Formula & Space group & Case & Functional & Remark & Defect formation enthalpy with the Fermi energy at midgap [eV] \\
\hline
HgCd2SeS2 & Cmc21, #36 & vanadium atom occupying a Cd lattice site, in the growth that favours it most & r2SCAN+rVV10 with HSE06 band edges & further charges may be stable & 0.57 \\
KSi2P3 & C2/c, #15 & C_P center, site 8f at 0.15 0.32 0.82, in the growth that favours it most & r2SCAN with HSE06 band edges & further charges may be stable & 1.70 \\
BiIn2Se4 & P4/nnc & N on Se's site, in the growth that favours it most & r2SCAN+rVV10 with HSE06 band edges & further charges may be stable & 2.72 \\
ordered Mg0.5Cd0.5Se & P-4m2, #115 & V_Se center, in the growth that favours it most & r2SCAN+rVV10 with HSE06 band edges & further charges may be stable & 1.94 \\
BaIn2Se4 & Fddd, #70 & In_Se center, site 32h at 0.02 0.09 0.75, in the growth that favours it most & r2SCAN+rVV10 with HSE06 band edges & further charges may be stable & 1.38 \\
AgZn2GaO4 & I-42m, #121 & Sr_Ag center, in equilibrium with the phases into which the crystal would decompose & r2SCAN with HSE06 band edges & further charges may be stable & 0.19 \\
Zn2P2S6 & C2/m, #12 & V_Zn center, in the growth that favours it most & r2SCAN+rVV10 with HSE06 band edges & - & -0.19 \\
ordered Mg0.2Cd0.8Te & I-4m2, #119 & Al_Mg center, in the growth that favours it most & r2SCAN+rVV10 with HSE06 band edges & - & -0.08 \\
La3Cu3Bi4 & I-43d, #220 & V_Cu center, in the growth that favours it most & r2SCAN+rVV10 with HSE06 band edges & - & 0.06 \\
rocksalt YN & Fm-3m, #225 & Pm_Y center, in the growth that favours it most & r2SCAN with HSE06 band edges & - & 0.16 \\
Mg3Te2Se & Cc, #9 & Te_Se center, in the growth that favours it most & r2SCAN+rVV10 with HSE06 band edges & - & 0.01 \\
ZnSO4 & Pnma, #62 & F_O center, site 4c at 0.13 0.25 0.77, in the growth that favours it most & r2SCAN with HSE06 band edges & By its imaginary polar vibration the perfect crystal would distort at 0 K, and these numbers are for the undistorted form & 1.06 \\
MgSi2B12 & Pnma & interstitial H, in the growth that favours it most & r2SCAN with HSE06 band edges & - & 1.82 \\
BaZr(BO3)2 & R-3, #148 & K_Ba center, in the growth that favours it most & r2SCAN with HSE06 band edges & further charges may be stable & -0.38 \\
MgS & F-43m & Cl on S's site, in the growth that favours it most & r2SCAN with HSE06 band edges & further charges may be stable & -0.30 \\
chalcopyrite GaAs0.5P0.5 & - & As_P center, in the growth that favours it most & r2SCAN with HSE06 band edges & - & 0.06 \\
C32H22F10N2O6 & P-1 & S on F's site, site 2i at 0.26 0.74 0.56, in equilibrium with the phases into which the crystal would decompose & r2SCAN+rVV10 with HSE06 band edges & - & 0.39 \\
Rb2AgAs3Se6 & P21/c & As on Ag's site, in the growth that favours it most & r2SCAN+rVV10 with HSE06 band edges & further charges may be stable & 1.12 \\
pyrochlore-type La2Zr2O7 & - & F_O center, site 48f at 0.42 0.12 0.12, in the growth that favours it most & r2SCAN with HSE06 band edges & - & -1.34 \\
MgHg2S3 & Cmc21 & Al on Mg's site, in the growth that favours it most & r2SCAN+rVV10 with HSE06 band edges & - & -0.60 \\
chalcopyrite CuInS2 & I-42d & S vacancy, in the growth that favours it most & r2SCAN with HSE06 band edges & - & 1.03 \\
Al2MoO6 & P42/mnm, #136 & Al_Mo center, in the growth that favours it most & r2SCAN with HSE06 band edges & further charges may be stable & 3.84 \\
ZnBeSi2N4 & I-4, #82 & Li_Zn center, in the growth that favours it most & r2SCAN with HSE06 band edges & further charges may be stable & 1.01 \\
fergusonite LuNbO4 & C2/c & interstitial H, in the growth that favours it most & r2SCAN with HSE06 band edges & - & 0.92 \\
Mg2ZnO3 & Cmc21, #36 & Li_Zn center, in the growth that favours it most & r2SCAN with HSE06 band edges & further charges may be stable & 0.90 \\
LiZn(CO3)(OH) & Pmn21 & Zn on Li's site, in the growth that favours it most & r2SCAN with HSE06 band edges & - & 0.81 \\
orthorhombic YF3 & Pnma, #62 & F_i center, in the growth that favours it most & r2SCAN with HSE06 band edges & - & 0.38 \\
Sr2ZnSbP & P21/m, #11 & C_Sb center, in the growth that favours it most & r2SCAN+rVV10 with HSE06 band edges & - & 3.35 \\
K2AgSbS4 & Pnn2, #34 & K_Ag center, site 2a at 0 0 0.51, in the growth that favours it most & r2SCAN+rVV10 with HSE06 band edges & further charges may be stable & 0.59 \\
Ba4Hf3O10 & I4/mmm, #139 & N_O center, site 4c at 0 0.5 0, in the growth that favours it most & r2SCAN with HSE06 band edges & - & 1.23 \\
sulvanite Cu3NbS4 & P-43m & Cl on S's site, in the growth that favours it most & r2SCAN with HSE06 band edges & - & 1.15 \\
zincblende GaP & - & V_P center, in the growth that favours it most & r2SCAN with HSE06 band edges & further charges may be stable & 2.89 \\